When hexagonal MoF3 (molybdenum trifluoride) (space group P6_322) is calculated with r²SCAN+U, the volume of the conventional unit cell is 108.6 Å³ and the number of formula units Z is 2.
We ran r²SCANh on HoAlO3 (space group Pnma) and found that its volume of the conventional unit cell is 199.8 Å³ and its number of atoms in the cell is 20.
We ran SCAN+rVV10 on trigonal TlNiInF6 (space group P312) and found that its volume of the conventional unit cell is 151.5 Å³ and its number of formula units Z is 1.
When tetragonal In2BiTe (space group I4_1/amd) is calculated with r²SCAN+rVV10, the volume of the conventional unit cell is 476.2 Å³ and the number of atoms in the cell is 16.
We ran EAM (force field) on triclinic Zr4Ta (space group P-1) and found that its volume of the conventional unit cell (Z = 1) is 109.1 Å³ and its volume per atom is 21.82 Å³.
We ran DFT-HSE06 on tetragonal Zr2GeAs3 (space group P-4m2) and found that its volume of the conventional unit cell (Z = 1) is 112.4 Å³.
When trigonal HfGeSi2O8 (space group P3m1) is calculated with DFT (LDA), the volume of the conventional unit cell is 247.6 Å³ and the number of formula units Z is 1.
We ran DFT (LDA) on tetragonal WNi8 (space group I4/mmm) and found that its volume of the conventional unit cell is 190.0 Å³ and its number of atoms in the cell is 18.
When C11H12FIN4O3 (space group P1) is calculated with r²SCAN+D3(BJ), the volume of the conventional unit cell (32 atoms) is 317.0 Å³ and the volume per atom is 9.906 Å³.
When orthorhombic VH (vanadium monohydride) (space group Cccm) is calculated with DFT-r2SCAN, the volume of the conventional unit cell (Z = 4) is 66.56 Å³.
We ran PBE+U on monoclinic WCl4 (tungsten tetrachloride) (space group C2/m) and found that its volume of the conventional unit cell (Z = 4) is 632.8 Å³.
When orthorhombic SrNiGe (space group Pnma) is calculated with DFT-r2SCAN, the volume of the conventional unit cell (12 atoms) is 270.5 Å³ and the volume per atom is 22.54 Å³.
When Y7Pt2Se2 (space group Imm2) is calculated with DFT-r2SCAN, the volume of the conventional unit cell (Z = 2) is 563.4 Å³.
We ran DFT-PBEsol on triclinic W2VMoSi8 (space group P-1) and found that its volume of the conventional unit cell is 157.8 Å³ and its number of formula units Z is 1.
When tetragonal ordered Ga0.5Al0.5As (space group P-4m2) is calculated with GFN1-xTB (tight binding), the volume of the conventional unit cell is 182.4 Å³ and the number of atoms in the cell is 8.
We ran vdW-DF3-opt2 on Pb2SnSTe2 (space group P3m1) and found that its volume of the conventional unit cell is 184.6 Å³ and its number of atoms in the cell is 6.
When CeCuSn (space group P63/mmc) is calculated with DFT-r2SCAN, the volume of the conventional unit cell (6 atoms) is 146.6 Å³.
When Zr2GaN (space group R3m) is calculated with DFT-r2SCAN, the volume of the conventional unit cell (hexagonal axes, Z = 3) is 193.7 Å³ and the volume per atom is 16.14 Å³.
When tetragonal bismuth oxide bromide is calculated with HSE06+D3, the volume of the conventional unit cell (6 atoms) is 129.0 Å³.
When tetragonal LaPt2As (space group I-42d) is calculated with DFT-r2SCAN, the volume of the conventional unit cell (Z = 4) is 394.4 Å³ and the volume per atom is 24.65 Å³.
When Na5GaO4 (space group P-4m2) is calculated with DFT-r2SCAN, the volume of the conventional unit cell (20 atoms) is 281.6 Å³ and the volume per atom is 14.08 Å³.
When orthorhombic TeSeO6 (space group Pmma) is calculated with DFT-PBE, the volume of the conventional unit cell (Z = 2) is 222.3 Å³.
We ran DFT-r2SCAN on UFeRh2 (space group P4/mmm) and found that its volume of the conventional unit cell (Z = 1) is 63.24 Å³.
We ran DFT-r2SCAN on tetragonal Na2Ba(O2)2 (space group I-42d) and found that its volume of the conventional unit cell (28 atoms) is 459.8 Å³.
When FeS (space group P4/nmm) is calculated with DFT (LDA), the volume of the conventional unit cell (Z = 2) is 59.93 Å³.
When double perovskite Ba2ScNbO6 is calculated with MACE-MPA-0 (machine-learned potential), the volume of the conventional unit cell is 577.4 Å³, the number of formula units Z is 4 and the volume per atom is 14.43 Å³.
We ran r²SCAN+D3(BJ) on trigonal TiMo3S2Se4Te2 (space group P3m1) and found that its volume of the conventional unit cell is 252.4 Å³ and its number of formula units Z is 1.
When cubic Sn4GeC3 (space group P-43m) is calculated with DFT-PBE, the volume of the conventional unit cell (Z = 1) is 155.3 Å³ and the volume per atom is 19.41 Å³.
When CsRb2BiI6 (space group R3) is calculated with r²SCAN+rVV10, the volume of the conventional unit cell (hexagonal axes) is 1565 Å³ and the number of formula units Z is 3.
We ran r²SCAN-L on ε-tellurium tetraiodide and found that its volume of the conventional unit cell (80 atoms) is 3632 Å³ and its volume per atom is 45.40 Å³.
When HfZrGe2 (space group R-3m) is calculated with DFT-HSE06, the volume of the conventional unit cell (hexagonal axes) is 241.2 Å³ and the number of atoms in the cell is 12.
When triclinic C17H50Br (space group P1) is calculated with r²SCAN+rVV10, the volume of the conventional unit cell (Z = 1) is 611.3 Å³.